ordered CuAlTe1.5Se0.5 [No. 5]
functional: r2SCAN with spin–orbit coupling
undoped conductivity over relaxation time (900 K): 0.00098 ×10¹⁸ per Ω m s